DFT results

Formula  Space group  Theory  Result
In2Ni3S2 shandite  -  PBEsol  ΔH_f -0.48 eV per atom
Mg2HgZn3  P63/mmc  r2SCAN  volume per atom 17.4 A^3/atom